{"compound": "alpha-BaZn2As2", "system": "As and Zn on each other's sites, charge: 0", "method": "r2SCAN meta-GGA", "close anti-site pair energy [eV]": 3.19}
{"compound": "tetragonal LaCu4P3", "space_group": "P4/nmm", "system": "Cu and La on each other's sites, charge: 0", "method": "r2SCAN meta-GGA", "close anti-site pair energy [eV]": 4.79}
{"compound": "tetragonal Ti5Te4", "space_group": "I4/m", "system": "Te and Ti on each other's sites, charge: 0", "method": "r2SCAN meta-GGA", "close anti-site pair energy [eV]": 4.30}
{"compound": "triclinic Ba5Ti2N6", "space_group": "P-1", "system": "Ba and Ti on each other's sites, charge: 0", "method": "r2SCAN meta-GGA", "close anti-site pair energy [eV]": 2.71}
{"compound": "LiTa3O8", "space_group": "C2/c", "system": "Li and Ta on each other's sites, charge: 0", "method": "r2SCAN meta-GGA", "close anti-site pair energy [eV]": 2.02}
{"compound": "orthorhombic germanium diselenide", "space_group": "Ibam", "system": "Ge and Se on each other's sites, charge: 0", "method": "r²SCAN+rVV10", "remark": "ends as another defect, in which an exchanged atom lies far from the site that it was given", "close anti-site pair energy [eV]": 2.40}
{"compound": "orthorhombic UCrB4", "space_group": "Pbam", "system": "B and Cr on each other's sites, charge: 0", "method": "r2SCAN meta-GGA", "close anti-site pair energy [eV]": 4.41}
{"compound": "Ruddlesden–Popper NaPrTiO4", "system": "Na and Pr on each other's sites, charge: 0", "method": "r2SCAN meta-GGA", "close anti-site pair energy [eV]": 1.44}
{"compound": "Zn2SiO4", "space_group": "R-3", "system": "Si and Zn on each other's sites, charge: 0", "method": "r2SCAN meta-GGA", "close anti-site pair energy [eV]": 2.99}
{"compound": "CrB-type calcium monosilicide", "space_group": "Cmcm", "system": "Ca and Si on each other's sites, charge: 0", "method": "r2SCAN meta-GGA", "close anti-site pair energy [eV]": 4.61}
{"compound": "trigonal YCrTeO6", "space_group": "P-31c", "system": "Cr and Te on each other's sites, charge: 0", "method": "r²SCAN+U", "close anti-site pair energy [eV]": 2.57}
{"compound": "cubic Hf6Pd7Ga16", "space_group": "Fm-3m", "system": "Ga and Hf on each other's sites, charge: 0", "method": "r2SCAN meta-GGA", "remark": "ends as another defect, in which an exchanged atom lies far from the site that it was given", "close anti-site pair energy [eV]": -0.37}
{"compound": "hexagonal Sc6IrTe2", "space_group": "P-62m", "system": "Ir and Te on each other's sites, charge: 0", "method": "r2SCAN meta-GGA", "close anti-site pair energy [eV]": 1.14}
{"compound": "AlB2-type magnesium diboride", "space_group": "P6/mmm", "system": "B and Mg on each other's sites, charge: 0", "method": "r2SCAN meta-GGA", "close anti-site pair energy [eV]": 5.71}
{"compound": "rhombohedral Ba2Mg12Al5", "space_group": "R-3m", "system": "Al and Mg on each other's sites, charge: 0", "method": "r2SCAN meta-GGA", "close anti-site pair energy [eV]": -0.21}
{"compound": "monoclinic BaCuInF7", "space_group": "C2/c", "system": "Cu and In on each other's sites, charge: 0", "method": "r2SCAN meta-GGA", "close anti-site pair energy [eV]": 0.38}
{"compound": "tetragonal Cu2CdGeTe4", "space_group": "I-42m", "system": "Cd and Cu on each other's sites, charge: 0", "method": "r²SCAN+rVV10", "close anti-site pair energy [eV]": 0.26}
{"compound": "orthorhombic Nb14S5", "space_group": "Pnma", "system": "Nb and S on each other's sites, charge: 0", "method": "r2SCAN meta-GGA", "close anti-site pair energy [eV]": 1.88}
{"compound": "FeNbO4", "space_group": "C2/m", "system": "Fe and Nb on each other's sites, charge: 0", "method": "r²SCAN+U", "close anti-site pair energy [eV]": 1.22}